First-principles data

Zn2Ga3 (C2/m, #12)
functional: r²SCAN
hull distance: 112 meV atom⁻¹
cohesive energy per atom: 2.18 eV per atom
density of states at the Fermi level: 0.33 per eV per atom
Sommerfeld parameter γ from the bare DOS at E_F: 3.85 mJ/(mol K²)
volumetric mass density: 6.86 g cm⁻³

Hf3Ir2PdAl3 (P-62m, #189)
functional: r²SCAN
hull distance: 0.0 meV atom⁻¹
cohesive energy per atom: 6.30 eV per atom
density of states at the Fermi level: 0.49 per eV per atom
Sommerfeld parameter γ from the bare DOS at E_F: 10.35 mJ/(mol K²)
volumetric mass density: 11.99 g cm⁻³
formation energy per atom including spin-orbit coupling: -0.953 eV per atom